Simulation summary

Task: estimate the MS-PBEl result for NbTlNa₂O₄ (I-42m).
Answer: cell volume per atom 17.5 Å^3/atom

Task: estimate the DFT (r2SCAN) result for PtZr₂Si₂ (Immm).
Answer: bulk modulus 175 GPa